{"compound": "KAg₂As", "space_group": "I4₁/amd", "method": "HSE06", "calculated band gap [eV]": 0.75}